GGA-PBE predicts that CaPt₅ in P6/mmm has a DOS near EF (about ±0.2 eV) of 0.616 states/eV per atom.

GGA-PBEsol predicts that Rb₃KH₄ in Pm-3m has an ε∞ (isotropic average) of 2.933, a static refractive index n(0) averaged over directions of 1.713 and a refractive index difference ne − no of 0.000.